## tetragonal Sn2PbSi in I-42d
PBEsol results
unit cell volume (16 atoms): 510.2 Å³

## Hf5Se4 in I4/m
r²SCAN results
unit cell volume (18 atoms): 381.4 Å³
volume per atom: 21.19 Å³

## Zn2Ti2O5 in C2/m
r2SCAN+U results
unit cell volume (Z = 4): 484.2 Å³

## rhombohedral Lu2SbAs in R-3m
PBEsol results
unit cell volume (hexagonal axes, 12 atoms): 292.7 Å³

## tetragonal ZrH2
PBEsol results
unit cell volume: 53.57 Å³
number of atoms in the cell: 6

## Sr4Au4BiSb3 in P-43m
SevenNet-0 (machine-learned potential) results
unit cell volume (12 atoms): 355.5 Å³

## Y6CoBi2 in P-62m
PET-OMat-S (machine-learned potential) results
unit cell volume: 250.7 Å³
number of formula units Z: 1

## monoclinic Ag2Al5 in C2/m
r2SCAN+rVV10 results
unit cell volume (Z = 2): 229.6 Å³